DFT results

## Zn2Sn2AsP3 [C2]
r²SCAN results
mean Bader charge on zinc atoms: 0.65 e
mean Bader charge on tin atoms: 0.98 e
mean Bader charge on arsenic atoms: -0.71 e
mean Bader charge on phosphorus atoms: -0.85 e

## P21/m TiS3(001) on F-43m GaAs(110)
r2SCAN+rVV10 results
work of separation (WoS): 0.254 J m⁻²
shortest interatomic distance across the interface: 3.37 Å
interface dipole Δ: 0.0454 eV

## Li5NiSi2O8 [C2]
r2SCAN+U results
me* (5° from [100]): 10 mₑ
electron effective mass along b: 10 mₑ
conduction-band effective mass at 5° from the normal to the (001) plane: 29 mₑ

## VWFe2, film with its surfaces parallel to the (110) planes, around 8 angstroms thick, outermost iron swapped out for manganese
PBEsol results
remark: doubtful
D(E) averaged from about 0.2 eV below to about 0.2 eV above EF: 0.957 states/eV per atom
spin polarization around the Fermi energy: -22.61 %
largest local magnetic moment (spin contribution): 1.670 μ_B

## copper metasilicate [Pmma]
r2SCAN+rVV10 results
net magnetic moment μ: 0.00 μ_B/atom

## Cs4As2S5 [Cm]
r2SCAN+rVV10 results
shortest As–S distance: 2.21 Å
shortest Cs–S distance: 3.35 Å

## Ca3In2Si3O12 garnet, La_Ca defect, under the most favorable growth conditions for the defect
r2SCAN with HSE06 band edges results
remark: further charges may be stable
defect formation energy at mid-gap: -0.25 eV

## Pb3CdSSe3 [Imm2], 2D sheet, layer number N = 1
PET-OMat-S (machine-learned potential) results
remark: doubtful: it includes the strain energy of another functional's geometry
formation enthalpy: -0.47 eV/atom